At the DFT-r2SCAN level, Cu₂ZnTeO₆ (C2/c, #15) shows an elastic stiffness constant C46 of -1.2 GPa. At the DFT-r2SCAN level, Sr₂MgIr₃As₄ (P4̄m2, #115) shows a mean Bader atomic volume of strontium of 17.6 Å^3, a mean Bader atomic volume of magnesium of 6.1 Å^3, a mean Bader atomic volume of iridium of 23.5 Å^3 and a mean Bader atomic volume of arsenic of 21.2 Å^3. According to r2SCAN+rVV10 shifted to the HSE06 gap, Rb4NaCuO2Se (P4/mmm) has an index of refraction at 589 nm for light polarized perpendicular to the c-axis of 1.85 and a real part of the refractive index for E ∥ c at 589 nm of 1.88. According to r2SCAN+rVV10, K₂ReI₆ (P2₁/c, #14) has an elastic stiffness constant C46 of 1.8 GPa. At the r2SCAN with HSE06 band edges level, Ruᵢ in LiMg₂RuH₇ (P6₃/mmc, #194) shows a number of singly occupied orbitals in the -4 charge state of 0.00. According to r2SCAN+rVV10 with HSE06 band edges, cubic Cu₃NbS₄ (110) grown on cubic GaN (110) has a valence-band edge of Cu₃NbS₄ above that of GaN of 0.69 eV and a conduction-band edge of Cu₃NbS₄ above that of GaN of 0.26 eV. According to PBEsol+DMFT, the (1 1 0) surface of MnFe₂Ge (F4̄3m, #216) (6.0 Å film) has a largest local d moment surviving at long times in the paramagnet of 3.201 Bohr magnetons and a maximum equal-time d-shell moment of 3.425 Bohr magnetons. At the DFT-r2SCAN level, NbRh₂Pd₂ (Cmcm, #63) shows an imaginary part of the dielectric constant due to interband transitions at 0.5 eV of 106, an imaginary part of the dielectric constant due to interband transitions at 0.75 eV of 65, an imaginary part of the dielectric constant due to interband transitions at 1 eV of 67, an imaginary part of the dielectric constant due to interband transitions at 1.25 eV of 50, an imaginary part of the dielectric constant due to interband transitions at 1.5 eV of 40 and an imaginary part of the dielectric constant due to interband transitions at 2 eV of 37. At the DFT-HSE06 level, CaCeInCl6 (P-31c) shows a largest absolute integrated magnetization in any Ce atomic sphere of 0.98 Bohr magnetons. At the DFT-r2SCAN level, YMg2Ga9 (P4/mmm) shows an yttrium 4d occupation number per atom of 2.4, an Y 4d-band center vs. E_F (occupied states) of -2.78 eV, a gallium 4s occupation number per atom of 1.2, a Ga 4s-band center vs. E_F (occupied states) of -5.85 eV, a gallium 4p occupation number per atom of 2.1 and a Ga 4p-band center vs. E_F (occupied states) of -3.72 eV. At the r2SCAN+rVV10 level, Al₂Ge (P3̄m1, #164) shows an electronic density of states near the Fermi level (within about 0.2 eV) of 0.328 states/eV per atom and a Fermi velocity averaged over the Fermi surface of 11.13 10⁵ m/s. At the DFT-r2SCAN level, Ti₄GeSi (I422, #97) shows a volumetric mass density of 5.125 g/cm3, a mean nearest-neighbour (NN) spacing of 2.598 Å, an a of 6.158 Å, a c lattice constant of 4.993 Å and a mean distance between the titanium site and the 15 closest atoms of 3.001 Å.